{"formula": "trigonal BeCdSSe", "sg": "#156", "case": "-0.75% biaxial strain in the (0001) plane", "xc": "PBEsol", "electron effective mass [mₑ]": 0.15}
{"formula": "monoclinic NaAgCrF6", "sg": "#15", "xc": "r²SCAN+U", "maximum local moment m_max [Bohr magnetons]": 2.13, "net magnetization [T]": 0.20, "absolute DOS spin polarization at EF [%]": 100, "energy change from FM to the most stable non-FM ordering [meV per magnetic atom]": 5}
{"formula": "L21 TiPd2Al", "xc": "PBEsol", "remark": "doubtful: differences from other cells or methods may come from unequal k-meshes, smearings or other settings", "lowest zone-centre optic mode frequency (negative when imaginary) [cm^-1]": 68.69}
{"formula": "Hf2ZrSnN", "sg": "Cmcm", "xc": "r2SCAN", "theoretical density [g/cc]": 10.85, "energy above the convex hull of competing phases [meV/atom]": 49, "cohesion energy [eV/atom]": 6.34, "N(EF) [per eV per atom]": 0.47}
{"formula": "tetragonal Mo2BeB2", "sg": "#127", "xc": "a learned potential, which relaxed it where DFT didn't", "MLIP-relaxed volume [Å3/atom]": 9.92, "formation energy of the structure optimised solely with a machine-learnt potential [eV/atom]": -0.362, "energy above hull after MLIP-only relaxation [meV/atom]": 55}
{"formula": "rhombohedral Sr4Pt4GeP3", "sg": "#146", "xc": "r²SCAN, harmonic", "lowest zone-center optical phonon frequency from r2SCAN (imaginary modes shown as negative) [cm^-1]": 63, "maximum Γ-point phonon frequency ω_max (r²SCAN, no non-analytic term correction) [cm^-1]": 369, "min. cell-doubling phonon freq. (r2SCAN, imaginary as negative) [cm^-1]": 46, "r²SCAN minimum phonon frequency (negative if imaginary, otherwise set to 0) [cm^-1]": 0, "highest lattice vibrational frequency from the r2SCAN meta-GGA [cm^-1]": 378, "first moment of the normalized r2SCAN phonon density of states [cm^-1]": 157}
{"formula": "monoclinic KLiFe2O4", "sg": "#4", "xc": "r2SCAN", "calculated energy band gap [eV]": 2.7}
{"formula": "hexagonal GaS", "case": "two-dimensional (2D) nanosheet, 4 layers", "xc": "rev-vdW-DF2", "cleaving energy [J m⁻²]": 0.3}